DFT results

- Sr(BF<sub>4</sub>)<sub>3</sub> (space group P6<sub>3</sub>/m): DFT-r2SCAN strontium 4d density of states at the Fermi energy per eV per strontium atom 0.008, boron 2p density of states at the Fermi energy per eV per boron atom 0.003, fluorine 2p density of states at the Fermi energy per eV per fluorine atom 0.94